Calculated properties

r2SCAN gives TaNiCu in P-6m2 an energy above hull of 95 meV/atom, a cohesive energy of 5.60 eV/atom, a states at Fermi level of 0.66 per eV per atom, an unenhanced Sommerfeld coefficient of 4.68 mJ/(mol K²), a density of 12.8 g/cm³ and a formation energy with spin-orbit coupling of -0.094 eV/atom.